Simulation summary

compound	symmetry	system	measured	functional	remark	result
TiIrPtFe	Pmmm	-	-	PET-OMat-S (machine-learned potential)	without LO-TO splitting	maximum zone-center phonon frequency (no LO-TO splitting) 232 cm^-1
rhombohedral In₂SnI₆	#146	-	-	SCAN+rVV10	-	mh* (harmonic average over directions) 1.128 m₀
triclinic C₅H₁₆Cl₂O₉P₂Zn	#2	-	-	r2SCAN+rVV10	-	average net Bader charge per Zn atom 1.48 e; average net Bader charge per H atom 0.26 e; average net Bader charge per C atom 0.00 e; average net Bader charge per P atom 3.66 e; average net Bader charge per O atom -1.40 e; average net Bader charge per Cl atom -0.22 e
tetragonal Ru₂CrGa	#123	-	-	r²SCAN	-	average net Bader charge per Ru atom -0.69 e; average net Bader charge per Cr atom 0.91 e; average net Bader charge per Ga atom 0.48 e
orthorhombic Y₃RuO₇	#20	-	-	r²SCAN	-	electron effective mass along [001] 0.59 m₀; me* along b 2.6 m₀; me*[100] 7.3 m₀
Hf₀.₄₈Y₀.₂₆Al₀.₂Zr₀.₀₆O₁.₇₇ glass	-	-	-	r2SCAN+rVV10	a learned potential made the glass	clamped-ion relative permittivity 3.99; static relative permittivity 17.8
ZnGa2GeN4	I-42m	Ge vacancy	-	r2SCAN with HSE06 band edges	further charges may be stable	N_unpaired (q = -2) 2
orthorhombic Y₆Ir₃CoNi₂Zn₃	#44	uniaxially strained by -2.25% along [001], zero transverse strain	-	GGA-PBEsol	-	electronic DOS in a window of about ±0.4 eV centered on the Fermi energy 0.674 states/eV per atom; E(ε) − E(0) 5.671 meV/atom; uniaxial stress (+ tensile, − compressive) -4.205 GPa
hexagonal BaPdO₃	#186	-1.2% axial strain in the [11-20] direction	-	r²SCAN	-	minimum optical phonon frequency ω_min at the Γ point (imaginary modes negative) 74.10 cm^-1; one-third of the trace of the high-frequency dielectric tensor 5.325; directionally averaged long-wavelength refractive index 2.308
orthorhombic SrSnO₃	#74	La_Sr center	-	r2SCAN with HSE06 band edges	further charges may be stable; The perfect crystal gains by a distortion that a defect or a carrier set off in another calculation, so it is probably unstable at 0 K, and these numbers are for the undistorted form	(0/+) donor level above the valence band 3.45 eV; donor ionization energy (0/+) 0.02 eV
rhombohedral Bi₂AlCrO₆	#146	-	-	r2SCAN+U	-	C11 284 GPa; C12 128 GPa; C13 61.1 GPa; C33 203 GPa; C44 70.8 GPa; C14 18.2 GPa
MgAuGa	Pnma	(112) surface	-	r²SCAN	-	surface formation energy 0.90 J m⁻²
orthorhombic MgSn₂BiAs	#36	-	-	sX-LDA	-	theoretical E_gap 0.00 eV
orthorhombic Ba₂Ge₂Se₅	#62	600 K	-	r2SCAN+rVV10	-	κph ∥ a 0.58 W/(m·K); b-axis lattice thermal conductivity 0.52 W/(m·K); lattice thermal conductivity along the c axis 0.56 W/(m·K)
trigonal InGa₅N₆	#156	-	-	r2SCAN+D4	-	ΔHf -0.58 eV per atom
CdTa2N3	P63/mcm	-	-	r²SCAN	-	bulk modulus B0 280 GPa
fluorite CaF₂(110) on cubic Ho₂O₃(110)	-	-	-	r2SCAN+rVV10	-	ideal work of separation 2.11 J m⁻²; minimum distance across the interface d_min 2.21 Å; interface dipole Δ -0.09 eV
hexagonal Hf₆CoGe₂	#189	-	-	r²SCAN	-	unscreened Drude ħω_p 3.56 eV; minimum principal-axis bare plasma energy ħω_p,min 2.28 eV; lowest plasmon excitation energy 18.45 eV; solar-weighted absorptance of an optically thick sample 44 %; daylight transmittance of a 10 nm film 25 %; hyperbolic bandwidth 0.00 eV
tetragonal Y₂Mo₃O₁₂	#113	Cl_O center, 8f site at (0.04, 0.81, 0.1), most favorable growth conditions for the defect	-	r2SCAN with HSE06 band edges	-	formation energy (charge +1, Fermi level at VBM) -2.02 eV; formation energy (charge 0, Fermi level at VBM) 1.98 eV; formation energy (charge -1, Fermi level at VBM) 7.54 eV
monoclinic NbSe₃(001) on orthorhombic Sc₂Te₃(001)	-	-	-	r2SCAN+rVV10	-	minimum distance across the interface d_min 2.65 Å; interface dipole Δ -0.0351 eV
tetragonal CrNi₂Ir	#123	-	-	r2SCAN with spin–orbit coupling	-	Cr orbital magnetic moment (spin quantization axis along c) 0.018 μB; Ni orbital magnetic moment (spin quantization axis along c) 0.029 μB
NbTe4	P4/mcc	(100) surface, 13.0 Å film	-	AM05	-	surface formation energy 0.13 J m⁻²
trigonal Se	-	300 K	thermal conductivity = 0.02 W/(cm K) (hexagonal, 300 K)	r2SCAN+rVV10	-	κL 2.3 W/(m·K); isotopically pure κph 2.4 W/(m·K); κph with boundary scattering for 100 nm grains 1.9 W/(m·K); phonon thermal diffusivity 1.6 mm²/s; CV 1.48 MJ/(m³ K); heat-capacity-weighted anharmonic linewidth (% of frequency) 2.5
cubic Ga₇AlAs₈	#216	gallium 2p3/2 core state	-	HSE	-	core-electron binding energy (CEBE) measured from the VB top 1113.66 eV